Formula, Symmetry, Functional, Remark, Result
SnMo3S2Se6, P3m1, GFN1-xTB (tight binding), doubtful: it relaxed to a cell whose proportions differ from the given one's by over 8%, cell volume 231.2 Å³; number of atoms in the cell 12
NbVO4, I4_1md, r²SCAN+U+rVV10, -, cell volume (24 atoms) 264.5 Å³
cubic antiperovskite Ca3GeO, Pm-3m, SG4, -, cell volume (Z = 1) 102.8 Å³
Cu9Ta10F60, P-1, r²SCAN+U, -, cell volume 1123 Å³; number of atoms in the cell 79; volume per atom 14.22 Å³